Calculated properties

crystal & space group & functional & remark & magnetic moment [μB/formula unit] \\
\hline
orthorhombic TaMnIr$_2$ & Pmmm & DFT-PBEsol & not the ground state & 0.00 \\
rhombohedral Ca$_4$Hg$_3$Fe$_2$O$_{10}$ & R-3m & r²SCAN+U & - & 0.00 \\
cubic Pt$_4$Cu$_3$In & Im-3m & DFT-r2SCAN & - & 0.00 \\
cubic UN & Fm-3m & HISS & - & 2.76 \\
monoclinic Ba$_4$MgCr$_5$O$_{15}$ & P2/m & DFT-r2SCAN & another spin order may be lower & 10.0 \\
orthorhombic La$_{12}$SnSi$_5$ & Immm & DFT-r2SCAN & - & 0.00 \\
monoclinic NiAlF$_6$ & C2/m & DFT (LDA) & another spin order may be lower & 1.00 \\
PdCoNi2 & F-43m & revPBE & another spin order may be lower & 3.49 \\
filled skutterudite LaFe$_4$Sb$_{12}$ & - & r²SCAN+rVV10 & in its own antiferromagnetic order & 0.00 \\
cubic CuRh$_2$Te$_4$ & Fd-3m & r²SCAN+rVV10 & - & 0.00 \\
CaCu5-type NdPt$_5$ & - & DFT-r2SCAN & doubtful: the cell isn't fully relaxed; other calculations of this phase find no net moment & 3.28 \\
tetragonal BaNiRuAs$_2$ & I-4m2 & DFT-r2SCAN & - & 0.46 \\
trigonal RuAg$_4$Cu$_5$ & P3m1 & DFT-PBEsol & doubtful & 0.26 \\
orthorhombic BaOs$_2$Si$_2$ & Fddd & revTPSS & - & 0.00 \\
hexagonal CaY$_5$In$_3$ & P6$_3$/mcm & DFT-r2SCAN & the magnetic order is undecided & 1.76 \\
Ta2ReS4Se2 & P3m1, trigonal & BEEF-vdW & doubtful: the cell isn't fully relaxed & 0.00 \\
rhombohedral Li$_4$BeAs$_2$ & R3m & DFT-r2SCAN & - & 0.00 \\
tetragonal Mg$_3$Pt$_5$O$_8$ & P-4m2 & DFT-r2SCAN & - & 0.00 \\
orthorhombic TaTe$_2$ & Pnma & r²SCAN+D4 & - & 0.00 \\
MoGaGe2 & I4/mmm & r²SCAN+rVV10 & - & 0.00 \\
tetragonal Ba$_2$NiO$_4$ & I4/mmm & DFT-r2SCAN & the magnetic order is undecided & 0.74 \\
tetragonal BaNiPtInGe & P4/nmm & DFT-r2SCAN & - & 0.00 \\
tetragonal BaRuAsF & P4/nmm & DFT-r2SCAN & - & 0.00 \\
orthorhombic La$_2$Cu$_2$O$_5$ & Pbam & DFT-PBE & - & 0.00 \\
hexagonal Nb$_4$SnB$_2$S & P-6m2 & DFT-r2SCAN & - & 0.00 \\
L12 Fe$_3$Pt & - & DFT-PBEsol & - & 8.27 \\
trigonal Sr$_2$LaO$_3$ & P-3m1 & DFT-r2SCAN & - & 0.00 \\
hexagonal W$_5$Re$_2$C$_7$ & P-6m2 & DFT-r2SCAN & - & 0.00 \\
rhombohedral Sb$_3$Te$_2$ & R-3m & r²SCAN+rVV10 & - & 0.00 \\
NpH2 & Fm-3m & DFT (LDA) & not the ground state & 3.73 \\
monoclinic Cr$_2$RuS$_5$ & Cm & r²SCAN+rVV10 & - & 1.40 \\
tetragonal HfVSi & P4/nmm & DFT-r2SCAN & - & 0.00 \\